Simulation summary

monoclinic As4 Ge2 Sr3 (#15)
functional: r2SCAN+rVV10
mean Bader basin volume (Sr): 20.3 Å³
mean Bader basin volume (Ge): 19.1 Å³
mean Bader basin volume (As): 37.2 Å³

monoclinic Na1 Se2 Si1 (#13)
functional: r2SCAN+rVV10
shear modulus: 15 GPa
Young's modulus: 38 GPa